Simulation summary

Calculations on AgBiTe2 (R-3m) with r²SCAN+rVV10 yield a net spin moment of 0.0 μB/atom.